Computed values

r2SCAN gives SnIn₅Y₆ (Immm) an Y 4d projected DOS at the Fermi level (states/eV per Y atom) of 0.56, an In 5s projected DOS at the Fermi level (states/eV per In atom) of 0.075, an In 5p projected DOS at the Fermi level (states/eV per In atom) of 0.23, a Sn 5s projected DOS at the Fermi level (states/eV per Sn atom) of 0.073 and a Sn 5p projected DOS at the Fermi level (states/eV per Sn atom) of 0.22.